crystal	symmetry	theory	remark	result
tetragonal La-Ag-Zn-Pt compound La10Ag8ZnPt	I4/mmm	DFT-r2SCAN	-	unit cell volume 1090 Å³; number of formula units Z 2
CdSbSe2I	C2/m	DFT-PBEsol	-	unit cell volume (Z = 4) 557.9 Å³
triclinic indium tantalum oxide In2TaO5	P-1	DFT-r2SCAN	-	unit cell volume (32 atoms) 443.2 Å³; volume per atom 13.85 Å³
SiGeO4	I-4m2	DFT-r2SCAN	-	unit cell volume 113.2 Å³; number of formula units Z 2; volume per atom 9.437 Å³
monoclinic PdCo3GeSi3	Pm	DFT-r2SCAN	-	unit cell volume (Z = 1) 100.8 Å³; volume per atom 12.60 Å³
delafossite copper scandium oxide	R-3m	PET-OMAD-S (machine-learned potential)	-	unit cell volume (hexagonal axes) 150.6 Å³; number of formula units Z 3
cubic cadmium mercury telluride CdHg3Te4	P-43m	DFT-PBEsol	-	unit cell volume 276.0 Å³; number of atoms in the cell 8
MnOCl	P21/m	r2SCAN+U+rVV10	-	unit cell volume (6 atoms) 99.60 Å³; volume per atom 16.60 Å³
NaLi3Bi2	P-3m1	optB86b-vdW	-	unit cell volume 301.3 Å³; number of formula units Z 2; volume per atom 25.11 Å³
cubic cobalt aluminum sulfide CoAl2S4	Fd-3m	DFT-r2SCAN	-	unit cell volume 990.6 Å³; number of atoms in the cell 56
Sc2TiIr3	P2/m	DFT-PBEsol	-	unit cell volume (6 atoms) 94.20 Å³
trigonal Hf2GeSn	P3m1	DFT-PBE	-	unit cell volume (8 atoms) 207.9 Å³
monoclinic indium sulfide InS2	C2/m	r2SCAN+rVV10	-	unit cell volume 272.6 Å³; number of formula units Z 4; volume per atom 22.72 Å³
NiMnO(SO4)	C2/c	r2SCAN+U	-	unit cell volume 370.9 Å³; number of formula units Z 4
triclinic Mg4SiGe3P2As6	P1	DFT-HSE06	-	unit cell volume 377.4 Å³; number of formula units Z 1; volume per atom 23.59 Å³
orthorhombic bismuth telluride (Bi2Te3)	Pnma	r2SCAN+D4	-	unit cell volume 712.4 Å³; number of atoms in the cell 20; volume per atom 35.62 Å³
rhombohedral lithium titanium vanadium nitride LiTi2VN4	R-3m	DFT-r2SCAN	-	unit cell volume (hexagonal axes, Z = 3) 226.1 Å³
defect chalcopyrite cadmium gallium selenide	I-4	r2SCANh	-	unit cell volume (14 atoms) 363.7 Å³
TiNbMoAl	F-43m	DFT-PBE	-	unit cell volume (16 atoms) 263.6 Å³; volume per atom 16.47 Å³
hexagonal Sr-Ir-Ga compound SrIr3Ga2	P6/mmm	DFT-PBEsol	-	unit cell volume (Z = 1) 104.8 Å³
tetragonal iron(II) oxide (FeO)	P42/mmc	DFT-r2SCAN	not the ground state; doubtful	unit cell volume (Z = 2) 47.34 Å³
rhombohedral Ga2TeSe	R3m	r2SCAN+D3(BJ)	-	unit cell volume (hexagonal axes) 328.9 Å³; number of formula units Z 3
PbHfO3	P4mm	DFT-PBEsol	-	unit cell volume (5 atoms) 70.05 Å³
cubic niobium gallium germanide Nb6GaGe	Pm-3	DFT-r2SCAN	-	unit cell volume (Z = 1) 136.8 Å³